Calculated properties

GGA-PBEsol run on MnAu8Cu2 in C2/m finished: DOS near E_F (about ±0.4 eV) = 0.320 states/eV per atom, spin polarisation of the electronic states near the Fermi level = -7.67 %, highest spin moment of any atom = 4.021 μ_B